DFT results

## YHO2 in P21/m
r²SCAN results
unit cell volume: 88.21 Å³
number of formula units Z: 2

## Hf3SnS5Se2Te in Cm
PET-MAD-S 1.6 (machine-learned potential) results
unit cell volume (Z = 2): 598.4 Å³